Calculated properties

Task: estimate the r2SCAN meta-GGA result for Ruddlesden–Popper bilayer strontium ruthenate in Ccce, orthorhombic.
Answer: density 6.09 g/cm³

Q: What does r2SCAN meta-GGA give for In2AlP3 in I-4m2?
A: The rms displacement at 298 K (In, c) is 0.095 Å, the rms displacement at 298 K (In, perpendicular to c) is 0.096 Å, the rms displacement at 298 K (Al, c) is 0.090 Å, the rms displacement at 298 K (Al, perpendicular to c) is 0.089 Å, the rms displacement at 298 K (P, c) is 0.088 Å and the rms displacement at 298 K (P, perpendicular to c) is 0.088 Å.

Q: What does r²SCAN + SOC give for AgCuGa2Te2Se2 in C2, monoclinic (remark: The undoped crystal's own electrons and holes change the coefficient by 10 μV/K or more up to 10¹⁸ per cm³ at 600 K and up to 10¹⁹ at 900 K, and the second set's often at heavier doping and lower temperature too. Those values, of which some even have their sign reversed, hang on the gap, and on giving electrons and holes the same relaxation time. r2SCAN usually makes a gap too narrow. HSE06 gives these bands a gap of 1.07 eV)?
A: The undoped Seebeck coefficient (300 K) is -636 μV/K, the undoped Seebeck coefficient (600 K) is -326 μV/K and the undoped Seebeck coefficient (900 K) is -223 μV/K.

Q: What does r2SCAN meta-GGA give for the (11-20) face of Ru6Pt in R-3m, rhombohedral (slab thickness = 4.0 Å)?
A: The work function is 4.54 eV.

Task: estimate the r²SCAN with HSE06's shift result for germanium-tellurium glass (35 at.% Ge and 65 at.% Te) (remark: a learned potential made the glass).
Answer: refractive index at 1550 nm 4.649

Task: estimate the BLYP result for the (0 1 0) face of Ti2VSi3 in Amm2, orthorhombic (slab thickness = 9.3 Å) (remark: doubtful: it includes the strain energy of another functional's geometry).
Answer: surface energy 1.46 J/m2

Task: estimate the r2SCAN meta-GGA result for the (01-12) face of ScTi3Co3Pd9 in R-3m, rhombohedral.
Answer: surface energy 1.79 J/m2

Q: What does r²SCAN+rVV10 give for Bi2NiS5 in P1?
A: The calculated band gap is 0.00 eV.